compound & space group & theory & static dielectric constant \\
\hline
Er2Si2O7 & C2/m & DFT-r2SCAN & 8.4 \\
olivine-type Mn$_2$SiSe$_4$ & - & r2SCAN and PBEsol+U & 13.8 \\